Calculated properties

According to spin-polarised G0W0@r2SCAN (with r2SCAN+U's spin-orbit coupling added), nickel(II) tellurite (NiTeO3) in Pnma, orthorhombic (start: r²SCAN) has a r2SCAN+G0W0 band gap with SOC of 3.80 eV, a CBM spin splitting (G0W0+SOC, r²SCAN starting point) of 0.00 eV and an energy of the lowest unoccupied d level above the conduction band minimum (G0W0 on r2SCAN, with SOC) of 0.00 eV.